| Formula | Symmetry | Case | Functional | Adsorption energy of O by HSE06 [eV] | Adsorption energy of S by HSE06 [eV] | Adsorption energy of O less that of S by HSE06 [eV] |
|---|---|---|---|---|---|---|
| CdZnTe₂ | #122 | (102)-oriented surface | the study of adsorption in HSE06 (starting from r²SCAN+rVV10's structures) | 2.11 | 0.80 | 1.30 |
| chalcopyrite magnesium germanium diphosphide | - | (110)-oriented surface | the study of adsorption in HSE06 (starting from r²SCAN's structures) | -0.14 | -0.50 | 0.36 |